DFT (PBEsol) predicts that intermetallic Ti5Ru [No. 123] has a min. optical phonon freq. at Γ (imag. as negative) of 107.9 cm⁻¹.
PET-OMAD-S (machine-learned potential) gives ordered Hf0.25Zr0.75Ga [No. 8] a min. optical phonon freq. at Γ (imag. as negative) of 73.75 cm⁻¹.